Simulation summary

At the r2SCAN+U+rVV10 shifted to the HSE06 gap level, MnICl (P21/c) shows a direct absorption edge (α = 1 μm⁻¹) of 4.51 eV, a calculated optical absorption onset relative to Eg of 0.80 eV, a direct absorption edge (α = 10 μm⁻¹) of 4.83 eV, a direct absorption coefficient at 589 nm of 0.00 per μm and a photovoltaic efficiency limit of a 0.5 μm film from direct optical transitions of 0.0 %.

According to r²SCAN, BaSrSn (P-62m) has an elastic constant C11 of 46.5 GPa, an elastic constant C12 of 17.4 GPa, an elastic constant C13 of 14.8 GPa, an elastic constant C33 of 46.8 GPa and an elastic constant C44 of 21.6 GPa.

According to r²SCAN, rock-salt SrTe (Fm-3m) has an aa component of the lattice thermal conductivity tensor at room temperature (BTE with r2SCAN force constants) of 9.94 W/(m K), a lattice thermal cond. κ_latt ∥ b (T = 300 K, r2SCAN, Boltzmann eq.) of 9.94 W/(m K), a c-axis lattice thermal conductivity at room temperature from the Boltzmann transport equation with r2SCAN of 9.94 W/(m K), a phonon mean free path at 50% cumulative lattice thermal conductivity at room temperature (BTE, r2SCAN) of 33.2 nm, an isotopically pure average lattice thermal conductivity at room temperature (r2SCAN, BTE) of 10.31 W/(m K) and a 4ph scattering rate Γ_4ph normalised by the total rate for heat-carrying modes at room temperature (BTE with r2SCAN force constants) of 17.4 %.

According to r2SCAN shifted to the HSE06 gap, Ra3HgNb2O9 (P-3m1) has a direct absorption edge (α = 1 μm⁻¹) of 4.51 eV, a calculated optical absorption onset relative to Eg of 0.24 eV, a direct absorption edge (α = 10 μm⁻¹) of 4.66 eV, a direct absorption coefficient at 589 nm of 0.00 per μm and a photovoltaic efficiency limit of a 0.5 μm film from direct optical transitions of 0.0 %.

At the r2SCAN + spin-orbit coupling level, LaCoCuGe2 (I-4m2) shows an orbital moment of Co for c-axis magnetisation of 0.076 μB, an orbital moment of Cu for c-axis magnetisation of 0.005 μB, an orbital moment per Co atom (M ∥ a) of 0.078 μB and an orbital moment per Cu atom (M ∥ a) of 0.001 μB.

According to HSE, Cs2KCu3P2 (R-3m) has a calculated minimum vertical gap between the valence and conduction bands of 2.11 eV and a calculated SOC-corrected band gap of 2.11 eV.

At the r²SCAN level, ZrPd2 (I4/mmm) shows a zz component of the Zr electric-field-gradient tensor in its principal axis system of 0.48 ×10²¹ V/m², a (Vxx − Vyy)/Vzz at the Zr site of 0.00, a magnitude of the Zr quadrupole coupling constant of 2.05 MHz and a highest NQR transition frequency for Zr of 0.616 MHz.

When Ti2Ni (Fd-3m) is measured, the formation enthalpy is -20 kcal/mol (298 K). According to r²SCAN, Ti2Ni (Fd-3m) has a formation energy of -0.28 eV per atom.

At the r²SCAN level, La2Cu4Zn3In (P-4m2) shows a zz component of the La electric-field-gradient tensor in its principal axis system of 2.70 ×10²¹ V/m², a (Vxx − Vyy)/Vzz at the La site of 0.32, a magnitude of the La quadrupole coupling constant of 13.5 MHz, a highest NQR transition frequency for La of 2.85 MHz, a zz component of the In electric-field-gradient tensor in its principal axis system of -4.42 ×10²¹ V/m² and a (Vxx − Vyy)/Vzz at the In site of 0.00.

At the GGA-PBEsol level, a (100)-oriented surface of BaInP (Pnma) (7.6 Å thick) shows a surface energy σ of 0.79 J m-2.

According to r²SCAN, CsGd(CO3)2 (P-1) has a m*h (7° off [011]) of 12 m0 and a hole mass 23° off the bc-plane normal of 50 m0.

According to r2SCAN with HSE06 band edges, GaN(0001) with a NiSb2 overlayer (remark: this method failed its lab check) has an n-type SBH of 0.81 eV and a p-type SBH of 2.34 eV.

At the r²SCAN level, AuCrS2 (R3m) shows a valence-band hole effective mass within the ab plane of 1.8 m0 and an effective mass of holes in the c direction of 0.66 m0.

According to r2SCAN+rVV10 with HSE06 band edges, the V(Te) defect in SbAs3Te6 (P21/m) (Wyckoff position 2e at (0.57, 0.25, 0.9)) (remark: further charges may be stable) has an ε(+2/0) − Ev of 0.47 eV and an Ec − ε(+2/0) of 0.19 eV.

At the r2SCAN+rVV10 level, ZrTe3(001) [P21/m] grown on PbTiO3(100) [P4mm] shows a smallest cross-interface atomic separation of 3.20 Å and an interface dipole Δ of -0.456 eV.

According to PET-OMat-S (machine-learned potential), HfMoSn2S8 (C2/m) has an atomic volume of 23.7 Å3/atom.